First-principles data

Tm3InS6 [Pnnm, #58] by r2SCAN → ΔE(VB1–VB2) 0.00 eV
CaMg3Ga [P2_1/m, #11] by r2SCAN → V_zz(Ca) 1.70 ×10²¹ V/m², EFG asymmetry (Ca) 0.26, magnitude of the Ca quadrupole coupling constant 1.68 MHz, highest ν_NQR(Ca) 0.357 MHz, V_zz(Ga) -2.50 ×10²¹ V/m², EFG asymmetry (Ga) 0.25
TaCo3Ga2 [P-3m1] by r2SCAN → Co–Ga nearest-neighbor distance 2.53 Å, Ta–Co nearest-neighbor distance 2.53 Å
Tl4Pu3TiS8 [R-3m, #166] by r2SCAN+rVV10 → density of states effective mass for electrons 9.6 m₀, CB effective density of states at 300 K 7.5e+20 cm^-3, separation between the lowest conduction band and the next one of the same spin 0.00 eV, exchange splitting between the conduction band minima of the two spin channels 0.37 eV, effective mass (holes) 8.9 m₀, effective hole mass for density of states calculations 8.8 m₀